First-principles data

Crystal & Space group & System & Theory & Remark & Result \\
\hline
C10H10Cl6CoN2 & P-1, #2 & - & r²SCAN+rVV10 & - & E_hull 207 meV/atom; E_coh 4.52 eV atom⁻¹; density 1.84 g/cc \\
La4Sn2O & I4/mmm, #139 & - & DFT (r2SCAN) & - & Δa/a0 in percent at a ΔV/V0 of 1% 0.26; relative change in cell parameter c (%) for a relative volume change of 1% 0.48 \\
L10 NiPt & P4/mmm & dilute Mn solute & DFT (r2SCAN) & it replaces Ni; with a chemical potential of -0.16 eV for the replaced atom & enthalpy of solution from the pure element -1.33 eV \\
Ca4MgPd3 & I4/mcm, #140 & - & DFT (r2SCAN) & - & imaginary part of the interband dielectric function at 0.5 eV 90; imaginary part of the interband dielectric function at 0.75 eV 50; imaginary part of the interband dielectric function at 1 eV 32; imaginary part of the interband dielectric function at 1.25 eV 25; imaginary part of the interband dielectric function at 1.5 eV 20; imaginary part of the interband dielectric function at 2 eV 9.0 \\
Fr2PaAt6 & Fm-3m, #225 & - & r²SCAN+rVV10 & - & Fr-site Vzz 0.00 ×10²¹ V/m²; At-site Vzz 17.2 ×10²¹ V/m²; EFG asymmetry (At) 0.00 \\
YRu2Sb2 & I4/mmm, #139 & - & HSEsol & - & lowest zone-center optical phonon frequency (negative if imaginary) 86.36 cm⁻¹ \\
SrCa4La & P4/mmm, #123 & - & DFT (r2SCAN) & - & volume-normalised absorption cross-section of a small spherical particle in water over 400–700 nm 60 μm²/μm³; volume-normalised absorption cross-section of a small spherical particle in water over 700–1350 nm 6.7 μm²/μm³ \\
InCrSn2Cl8 & P-1, #2 & - & r²SCAN+U+rVV10 & - & average net Bader charge per In atom 0.84 e; average net Bader charge per Cr atom 1.65 e; average net Bader charge per Sn atom 1.35 e; average net Bader charge per Cl atom -0.65 e \\
Tl2BaTiF8 & P2/m & - & DFT (r2SCAN) & - & splitting of the top two valence bands 0.64 eV \\
SrLaAlO4 & I4mm, #107 & - & DFT (r2SCAN) & signs depend on the cell's orientation & electro-optic coefficient r33 -4.26 pm/V; electro-optic coefficient r13 1.27 pm/V; electro-optic coefficient r51 1.11 pm/V \\
AgSb2O6 & C2/m, #12 & - & DFT (r2SCAN) & - & electron m* at 31° relative to the c axis 1.0 mₑ; electron effective mass along the b axis 1.3 mₑ; electron effective mass at 31° from the normal to the bc plane 4.6 mₑ \\
RbTi2Br8 & P-1, #2 & - & hybrid DFT (HSE06) & - & magnitude of the largest Ti magnetic moment within atomic spheres 0.79 μ_B \\
Ag2Ga2Se3S & C2, #5 & - & DFT (r2SCAN) & - & specific heat at constant volume at 298 K 0.302 kJ/(kg K) \\
MgCd2S3 & I-4m2, #119 & - & DFT-PBEsol & without LO-TO splitting & maximum zone-center phonon frequency (no LO-TO splitting) 347 cm⁻¹ \\
wülfingite (Zn(OH)2) & - & - & DFT (r2SCAN) & - & NLO coefficient d_powder 0.15 pm/V; maximum SHG coefficient d for parallel pump and harmonic polarizations 0.21 pm/V; Miller's delta 0.037 pm/V \\
Ba2ScSnSe5 & Cmc21 & - & hybrid DFT (HSE06) & - & calculated electronic band gap 0.0 eV \\
Na3Cr3SnS8 & R-3m, #166 & - & r²SCAN shifted to the HSE06 gap & - & refractive index at 589 nm (E ⊥ c) 3.10; c-axis refractive index at 589 nm 2.56 \\
EuCuSeF & P4/nmm, #129 & - & DFT (r2SCAN) & - & Eu-site Vzz 2.08 ×10²¹ V/m²; EFG asymmetry (Eu) 0.00; Eu quadrupolar coupling constant CQ (absolute value) 45.3 MHz; highest pure quadrupole resonance frequency of europium 13.6 MHz; Cu-site Vzz -0.106 ×10²¹ V/m²; EFG asymmetry (Cu) 0.00 \\
(001)-oriented LiNO3·3H2O surface & Cmcm, #63 & terminated by a half layer of Li, with O beneath, from the bulk band edges & r²SCAN+rVV10 & - & E_vac − E_VBM 6.9 eV \\
Mg7ZnO8 & R-3m, #166 & - & DFT-PBEsol & - & lowest zone-center optical phonon frequency (negative if imaginary) 83.47 cm⁻¹; isotropic average of the lattice thermal conductivity tensor at 300 K 16.32 W/m-K; κ_lat ⊥ c at 300 K 19.52 W/m-K; c-axis lattice thermal conductivity at 300 K 9.916 W/m-K; isotopically pure lattice thermal conductivity κ_pure at 300 K, averaged over x, y and z 17.34 W/m-K \\
MgNiGa & I4mm & on the lattice of MgPdGa & PET-OMat-S (machine-learned potential) & - & bulk elastic modulus 46 GPa \\
Y5PSe4 & I4/mmm, #139 & - & DFT (r2SCAN) & - & real part of the dielectric constant at a wavelength of 633 nm -2.5; imaginary relative permittivity (2nk) at 633 nm 3.5 \\
WMoO6 & P3m1, #156 & ordered, space group P3m1, 67% unlike pairs & DFT-PBEsol & - & V/N 14 A^3/atom \\
LiRuO3 & P21/m & - & DFT-PBEsol & - & lowest zone-center optical phonon frequency (negative if imaginary) 60.69 cm⁻¹ \\